[r²SCAN] Na3B3O4(OH)4 in Cc (remark: signs depend on the cell's orientation): piezoelectric strain coefficient (d31) = -2.6 pC/N, piezoelectric strain coefficient (d32) = 10.4 pC/N, piezoelectric strain coefficient (d33) = -10.2 pC/N, piezoelectric strain coefficient (d35) = -1.1 pC/N
[r²SCAN] intermetallic La8Ni2Rh in C2/m: net moment = 0.11 μB per atom
[optPBE-vdW] Y2RhNi3Ga4 in C222: density of states within about 0.4 eV of the Fermi level = 0.623 states/eV per atom
[r²SCAN+U] lanthanum uranium oxide (LaU2O7) in P21/m: mean Bader basin volume (La) = 17.3 Å³, mean Bader basin volume (U) = 14.4 Å³, mean Bader basin volume (O) = 12.9 Å³